First-principles data

Formula  Symmetry  System  Theory  Remark  Result
Al<sub>6</sub>Ba<sub>5</sub>O<sub>14</sub>  Cmc2<sub>1</sub>  -  r2SCAN, harmonic  -  edge wavenumber ratio ν<sub>high</sub>/ν<sub>low</sub> for the first gap in the r2SCAN lattice vibration spectrum (1 in the absence of a gap) 1.06; ZPVE (r²SCAN) 69.9 meV atom⁻¹; S<sub>vib</sub>(298 K, r2SCAN) 508 J/(mol K)
Fe<sub>4</sub>YGe<sub>2</sub>  Pnnm  -  PBEsol+DMFT at 600 K with a fixed double counting  -  magnetic-ion contribution to the states at the poorer edge of the DMFT gap (0 if there is no gap or a wide band sets it) 0.00 %; electronic heat capacity coefficient by DMFT 150.5 mJ/(mol K²)
amorphous Si79Zr16Al5 oxynitride with 46% N  -  -  r2SCAN+rVV10  a learned potential made the glass  vibrational entropy S<sub>vib</sub> at 300 K 1.54 k_B per atom; zero-point vibrational energy 101 meV atom⁻¹
V<sub>2</sub>Hf<sub>2</sub>N<sub>3</sub>  I4/mmm  -  PBEsol+DMFT  -  electronic specific heat coefficient 15.211 mJ/(mol K²)
VWSe2Te2  P3m1  on the lattice of TaWSe2Te2  PBEsol+DMFT  -  electronic specific heat coefficient 22.620 mJ/(mol K²)
Fe<sub>5</sub>Si<sub>7</sub>  I4mm  -  PBEsol+DMFT  -  electronic specific heat coefficient 52.70 mJ/(mol K²)
NiCuAl  Pnma  -  r²SCAN  -  energy above the convex hull 82 meV atom⁻¹; atomisation energy per atom 4.42 eV atom⁻¹; D(E<sub>F</sub>) 0.31 per eV per atom; bare Sommerfeld coefficient 2.19 mJ/(mol K²); density ρ 7.03 g/cm³
V<sub>2</sub>AmEuO<sub>8</sub>  I-4m2  -  r²SCAN  -  energy above the convex hull 0.0 meV atom⁻¹; atomisation energy per atom 6.05 eV atom⁻¹; D(E<sub>F</sub>) 0.78 per eV per atom; bare Sommerfeld coefficient 22.0 mJ/(mol K²); density ρ 6.13 g/cm³; heat of formation with spin-orbit effects included -3.035 eV atom⁻¹
Sr2LaGaS5  P21/c  -  PET-MAD, harmonic, on a structure that the potential relaxed and DFT didn't  -  first phononic band gap edge ratio from a machine-learned interatomic potential (upper/lower, 1 when there is no gap) 1.46; MLIP zero-point energy E<sub>ZPE</sub> 31.4 meV atom⁻¹; vibrational entropy at 298 K from a machine-learning potential 322.2 J/(mol K)
Cs2AgCaF6  P4/mmm  -  r²SCAN  -  energy above the convex hull 19 meV atom⁻¹; atomisation energy per atom 4.05 eV atom⁻¹; D(E<sub>F</sub>) 0.11 per eV per atom; bare Sommerfeld coefficient 2.6 mJ/(mol K²); density ρ 4.88 g/cm³
amorphous Si<sub>0.62</sub>Al<sub>0.38</sub>O<sub>0.53</sub>N<sub>0.86</sub>  -  -  r2SCAN+rVV10  a learned potential made the glass  vibrational entropy S<sub>vib</sub> at 300 K 1.38 k_B per atom; zero-point vibrational energy 104 meV atom⁻¹
Ir2VAl  Fm-3m  on the lattice of Mn2VAl  PBEsol+DMFT  -  electronic specific heat coefficient 29.892 mJ/(mol K²)